| formula | symmetry | method | result |
|---|---|---|---|
| Gd2InPd6 | P-3m1, No. 164 | HSE | unit cell volume (9 atoms) 172.3 Å³ |
| LiFePO4 | Pnma | PET-OMat-S (machine-learned potential) | unit-cell volume 301.4 Å³; number of formula units Z 4 |
| LiMoN2 | R3m, No. 160 | r2SCAN+rVV10 | unit cell volume (hexagonal axes) 114.4 Å³; number of formula units Z 3 |
| As3C3Nb4Ti2 | C2/c, No. 15 | r²SCAN | unit-cell volume 670.6 Å³; number of atoms in the cell 48 |